Simulation summary

- Ga4ScZr in No. 216: HSE06 unit cell volume 413.0 Å³, number of formula units Z 4
- ZrMoSi in P-62m: r2SCAN+D3(BJ)-ATM+SOC unit cell volume 150.0 Å³, number of atoms in the cell 9
- Sc6SbSe5 in C2/m: r²SCAN unit cell volume 509.0 Å³, number of atoms in the cell 24
- InSi2SrTi in No. 127: r²SCAN unit cell volume (Z = 4) 411.0 Å³
- CdO3Zn2 in No. 36: PET-MAD-S 1.6 (machine-learned potential) unit cell volume (24 atoms) 314.7 Å³
- quartz (silicon dioxide) in No. 154: rSCAN unit cell volume 113.3 Å³, number of atoms in the cell 9, volume per atom 12.59 Å³
- Ge6S4SeSn2Te3 in No. 8: PET-OMat-S (machine-learned potential) unit cell volume 812.6 Å³, number of formula units Z 2
- Ag5CaLa4 in No. 123: r²SCAN unit cell volume 272.9 Å³, number of atoms in the cell 10
- As3Bi in No. 25: r2SCAN+rVV10 unit cell volume (Z = 1) 100.8 Å³
- MoNb2S10W in No. 115: PET-OMAD-S (machine-learned potential) unit cell volume 341.1 Å³, number of formula units Z 1, volume per atom 24.37 Å³
- AlTa in No. 141: optB86b-vdW unit cell volume 133.5 Å³, number of formula units Z 4, volume per atom 16.69 Å³
- simple cubic arsenic: PET-MAD-S 1.6 (machine-learned potential) unit cell volume (1 atom) 19.96 Å³, volume per atom 19.96 Å³